Simulation summary

We ran r2SCAN+rVV10 shifted to the HSE06 gap on monoclinic TaAgSrS4 (P21/m) and found that its onset of direct absorption at 1 per μm is 3.19 eV, its calculated onset above band gap is 0.31 eV, its onset of direct absorption at 10 per μm is 3.32 eV, its direct absorption at 589 nm is 0.00 per μm and its efficiency of an ideal solar cell 0.5 μm thick by direct absorption is 2.6 %. When monoclinic ZrSrSi2O7 (P21/c) is calculated with r2SCAN shifted to the HSE06 gap, the onset of direct absorption at 1 per μm is 6.82 eV, the calculated onset above band gap is 0.09 eV, the onset of direct absorption at 10 per μm is 7.01 eV, the direct absorption at 589 nm is 0.00 per μm and the efficiency of an ideal solar cell 0.5 μm thick by direct absorption is 0.0 %. We ran r2SCAN+rVV10 shifted to the HSE06 gap on triclinic C16H20O2S (P-1) and found that its onset of direct absorption at 1 per μm is 4.85 eV, its calculated onset above band gap is 0.03 eV, its onset of direct absorption at 10 per μm is 5.43 eV, its direct absorption at 589 nm is 0.00 per μm and its efficiency of an ideal solar cell 0.5 μm thick by direct absorption is 0.0 %. We ran r2SCAN+rVV10 shifted to the HSE06 gap on monoclinic Zn2P2S6 (C2/m) and found that its onset of direct absorption at 1 per μm is 3.64 eV, its calculated onset above band gap is 0.46 eV, its onset of direct absorption at 10 per μm is 4.30 eV, its direct absorption at 589 nm is 0.00 per μm and its efficiency of an ideal solar cell 0.5 μm thick by direct absorption is 0.6 %. We ran r2SCAN shifted to the HSE06 gap on beta-Na2PO3F and found that its onset of direct absorption at 1 per μm is 7.47 eV, its calculated onset above band gap is 0.90 eV, its onset of direct absorption at 10 per μm is 8.57 eV, its direct absorption at 589 nm is 0.00 per μm and its efficiency of an ideal solar cell 0.5 μm thick by direct absorption is 0.0 %. When triclinic C28H36N2 (P-1) is calculated with r2SCAN+rVV10 shifted to the HSE06 gap, the onset of direct absorption at 1 per μm is 5.26 eV, the calculated onset above band gap is 0.03 eV, the onset of direct absorption at 10 per μm is 5.26 eV, the direct absorption at 589 nm is 0.00 per μm and the efficiency of an ideal solar cell 0.5 μm thick by direct absorption is 0.0 %. We ran r2SCAN+rVV10 shifted to the HSE06 gap on C8H9F8N4NiP (C2/c) and found that its onset of direct absorption at 1 per μm is 3.97 eV, its calculated onset above band gap is 0.05 eV, its onset of direct absorption at 10 per μm is 4.83 eV, its direct absorption at 589 nm is 0.00 per μm and its efficiency of an ideal solar cell 0.5 μm thick by direct absorption is 0.0 %. We ran r2SCAN+U shifted to the HSE06 gap on trigonal PtNiF6 (P-31c) and found that its onset of direct absorption at 1 per μm is 4.44 eV, its calculated onset above band gap is 0.20 eV, its onset of direct absorption at 10 per μm is 4.74 eV, its direct absorption at 589 nm is 0.00 per μm and its efficiency of an ideal solar cell 0.5 μm thick by direct absorption is 0.0 %. When CsAcS2 (R-3m) is calculated with r2SCAN+rVV10 shifted to the HSE06 gap, the onset of direct absorption at 1 per μm is 3.68 eV, the calculated onset above band gap is 0.11 eV, the onset of direct absorption at 10 per μm is 3.94 eV, the direct absorption at 589 nm is 0.00 per μm and the efficiency of an ideal solar cell 0.5 μm thick by direct absorption is 0.6 %. When monoclinic C17H21BrO (P21) is calculated with r2SCAN+rVV10 shifted to the HSE06 gap, the onset of direct absorption at 1 per μm is 4.88 eV, the calculated onset above band gap is 0.33 eV, the onset of direct absorption at 10 per μm is 5.16 eV, the direct absorption at 589 nm is 0.00 per μm and the efficiency of an ideal solar cell 0.5 μm thick by direct absorption is 0.0 %. When monoclinic C20H30F6FeP (C2/m) is calculated with r2SCAN+rVV10 shifted to the HSE06 gap, the onset of direct absorption at 1 per μm is 3.92 eV, the calculated onset above band gap is 0.66 eV, the onset of direct absorption at 10 per μm is 5.49 eV, the direct absorption at 589 nm is 0.00 per μm and the efficiency of an ideal solar cell 0.5 μm thick by direct absorption is 0.1 %. We ran r2SCAN shifted to the HSE06 gap on hexagonal GdCO3F (P-62m) and found that its onset of direct absorption at 1 per μm is 6.89 eV, its calculated onset above band gap is 0.40 eV, its onset of direct absorption at 10 per μm is 8.56 eV, its direct absorption at 589 nm is 0.00 per μm and its efficiency of an ideal solar cell 0.5 μm thick by direct absorption is 0.0 %. When tetragonal NbTaK2O6 (P4mm) is calculated with r2SCAN shifted to the HSE06 gap, the onset of direct absorption at 1 per μm is 4.01 eV, the calculated onset above band gap is 0.81 eV, the onset of direct absorption at 10 per μm is 4.18 eV, the direct absorption at 589 nm is 0.00 per μm and the efficiency of an ideal solar cell 0.5 μm thick by direct absorption is 0.0 %. We ran r2SCAN shifted to the HSE06 gap on KLiHfO3 (Cmcm) and found that its onset of direct absorption at 1 per μm is 6.17 eV, its calculated onset above band gap is 0.36 eV, its onset of direct absorption at 10 per μm is 6.42 eV, its direct absorption at 589 nm is 0.00 per μm and its efficiency of an ideal solar cell 0.5 μm thick by direct absorption is 0.0 %. We ran r2SCAN+U+rVV10 shifted to the HSE06 gap on monoclinic VNa3Br6 (C2) and found that its onset of direct absorption at 1 per μm is 2.87 eV, its calculated onset above band gap is 0.16 eV, its onset of direct absorption at 10 per μm is 4.63 eV, its direct absorption at 589 nm is 0.00 per μm and its efficiency of an ideal solar cell 0.5 μm thick by direct absorption is 5.6 %. When rhombohedral Pu3PbRb2O12 (R-3m) is calculated with r2SCAN shifted to the HSE06 gap, the onset of direct absorption at 1 per μm is 2.79 eV, the calculated onset above band gap is 0.02 eV, the onset of direct absorption at 10 per μm is 2.79 eV, the direct absorption at 589 nm is 0.00 per μm and the efficiency of an ideal solar cell 0.5 μm thick by direct absorption is 6.9 %.